HfNAt (Pmmn, orthorhombic) | r2SCAN+rVV10 shifted to the HSE06 gap | refractive index at long wavelengths: 2.52 | electronic permittivity: 6.36 | refractive index at 589 nm: 2.70 | birefringence at long wavelengths: 0.336 | birefringence at 589 nm: 0.430 | onset of direct absorption at 1 per μm: 2.51 eV
Hg3MgTe4 (I-42m, tetragonal) | r2SCAN+rVV10 shifted to the HSE06 gap | refractive index at long wavelengths: 3.10 | electronic permittivity: 9.58 | refractive index at 589 nm: 3.55 | birefringence at long wavelengths: 0.014 | birefringence at 589 nm: 0.040 | onset of direct absorption at 1 per μm: 0.84 eV
Rb2Na4P6O18·6H2O (P-1, triclinic) | r2SCAN shifted to the HSE06 gap | refractive index at long wavelengths: 1.50 | electronic permittivity: 2.24 | refractive index at 589 nm: 1.51 | birefringence at long wavelengths: 0.034 | birefringence at 589 nm: 0.034 | Abbe number: 83
MoAg3O3F3 (R3, rhombohedral) | r2SCAN shifted to the HSE06 gap | refractive index at long wavelengths: 2.07 | electronic permittivity: 4.30 | refractive index at 589 nm: 2.16 | birefringence at long wavelengths: 0.240 | birefringence at 589 nm: 0.290 | Abbe number: 16